First-principles data

TaTi2Ge2C2(0001) [P-3m1], slab: large | r2SCAN | adsorption energy of CO by r2SCAN -0.31 eV